Simulation summary

La6Te4SO [C2/m, #12] was studied in GGA-PBEsol, where its conventional cell volume (Z = 2) equals 673.7 Å³.